Within HSEsol, CsErCdTe3 (space group Cmcm, orthorhombic) is found to have an E_f of -1.26 eV/atom.
LaZnAs2 (space group P4/nmm, tetragonal) was studied in DFT (r2SCAN), where its reflectance trough wavelength equals 630 nm and its reflectance at the dip equals 29 %.
Within DFT (r2SCAN), Rb4B9Se9 (space group P-1, triclinic) is found to have a calculated energy gap of 2.67 eV.
Within DFT (r2SCAN), K6H2ClF3 (space group C2/m, monoclinic) is found to have an electron band mass of 0.90 m₀.
Within DFT (r2SCAN), Hf4Ga3 (space group P6/mmm, hexagonal) is found to have a K0 of 126 GPa.
Within DFT-PBEsol, CsLi2BiBr6 (space group R-3, rhombohedral) ((10-10) biaxial strain, ε = +0.5%) is found to have a lowest zone-centre optic mode frequency (negative when imaginary) of 30.60 cm-1, a ⟨ε∞⟩ of 3.319 and a long-wavelength index of refraction (isotropic average) of 1.822.
P at the Se position (P_Se) in AgAuTeSe3 (space group P21/m, monoclinic) (2e site at (0.4, 0.25, 0.35), most favorable growth conditions for the defect) was studied in r2SCAN+rVV10 with HSE06 band edges, where its defect formation energy at the valence band maximum (q = 0) equals 1.29 eV and its defect formation energy at the valence band maximum (q = -1) equals 1.31 eV.
Within DFT (r2SCAN), Fe2NiCuN (space group P4/mmm, tetragonal) is found to have a zz component of the Cu electric-field-gradient tensor in its principal axis system of 1.18 ×10²¹ V/m², an EFG asymmetry parameter η at the Cu site of 0.42, an absolute value of the nuclear quadrupole coupling constant of copper of 6.30 MHz, a highest-frequency Cu NQR line of 3.24 MHz, a zz component of the N electric-field-gradient tensor in its principal axis system of 1.07 ×10²¹ V/m² and an EFG asymmetry parameter η at the N site of 0.66.
Within DFT (r2SCAN), the Si0.5Ge0.5/Si(110) interface containing H interstitials (impurity sheet density 1.19×10¹⁴ cm⁻²) (remark: the alloy is an ordered stand-in) is found to have a solute segregation energy ΔE_seg referenced to a bulk-like site in Si of 0.01 eV, an interface segregation energy with respect to a bulk-like site in Si0.5Ge0.5 of -0.03 eV and an impurity energy in bulk Si0.5Ge0.5 relative to bulk silicon of 0.04 eV.
W4Se3STe4 (space group Cm, monoclinic) was studied in PET-OMAD-S+D3(BJ) (machine-learned potential), where its K0 equals 67 GPa.
Experimentally, CuSiF6·4H2O (P21/c) has a density of 2.535 g/cm³ (monoclinic). Within r2SCAN+U+rVV10, CuSiF6·4H2O (space group P21/c, monoclinic) is found to have an E_above_hull of 0.0 meV/atom and a calculated density of 2.69 g/cm³.
Within r2SCAN+rVV10, Li3La2NpSe6 (space group C2/m) is found to have an E_above_hull of 32 meV/atom, an E_coh per atom of 4.74 eV/atom, a calculated density of 5.55 g/cm³ and a ΔEf with SOC of -1.857 eV/atom.
Within DFT (r2SCAN), MgHfN2 (space group R-3m) (-0.5% uniaxial strain along [0001]) is found to have a cell volume per atom of 11.1 A^3/atom.
Within r2SCAN+U, Pb4FeSb3O13 (space group R3m, rhombohedral) is found to have a Fe-site μ_spin magnitude (incl. SOC) of 4.05 μB.
MnNiIr2 (space group I4/mmm, tetragonal) was studied in DFT (r2SCAN), where its zz component of the Mn electric-field-gradient tensor in its principal axis system equals -1.57 ×10²¹ V/m², its EFG asymmetry parameter η at the Mn site equals 0.00, its absolute value of the nuclear quadrupole coupling constant of manganese equals 12.6 MHz, its highest-frequency Mn NQR line equals 3.77 MHz, its zz component of the Ni electric-field-gradient tensor in its principal axis system equals 0.83 ×10²¹ V/m² and its EFG asymmetry parameter η at the Ni site equals 0.00.
Hf2ON2 (space group P1, triclinic) was studied in DFT (r2SCAN), where its electron DOS effective mass equals 0.70 m₀, its conduction band effective density of states Nc at 300 K equals 1.5e+19 per cm³, its energy offset of the second conduction band from the first equals 0.60 eV, its mh equals 1.6 m₀, its m*_DOS,h equals 2.1 m₀ and its valence band effective density of states Nv at 300 K equals 7.4e+19 per cm³.